First-principles data

DFT (r2SCAN) predicts that BaAgAu$_2$Zn (I$\bar{4}$m2) has an ε$_2$ at 3 eV excluding the intraband (Drude) term of 5.9 and an ε$_2$ at 5 eV excluding the intraband (Drude) term of 4.6.
r2SCAN+U predicts that Sr2MnWO6 (P21/c) (at 600 K) has a lattice thermal conductivity along the a axis within a single 100 nm grain of 1.5 W m⁻¹ K⁻¹, a κ$_L$ ∥ b (within one 100 nm grain) of 1.4 W m⁻¹ K⁻¹ and a c-axis lattice thermal conductivity of a single 100 nm grain of 1.6 W m⁻¹ K⁻¹.
DFT (r2SCAN) gives Cu2Au8Ga (C2/m) a formation enthalpy of -0.04 eV per atom.
r2SCAN+rVV10 gives CsRbPdBr$_4$ (Pmmm) a cesium 5p occupation number per atom of 6.0, a DOS-weighted average of E − E$_{VBM}$ over occupied Cs 5p states of -6.92 eV, a rubidium 4p occupation number per atom of 6.0, a DOS-weighted average of E − E$_{VBM}$ over occupied Rb 4p states of -9.49 eV, a palladium 4d occupation number per atom of 8.9 and a DOS-weighted average of E − E$_{VBM}$ over occupied Pd 4d states of -1.40 eV.